With DFT (r2SCAN), we obtain for monoclinic Ta5Pt (C2/m) a calculated band-gap energy (incl. SOC) of 0.00 eV.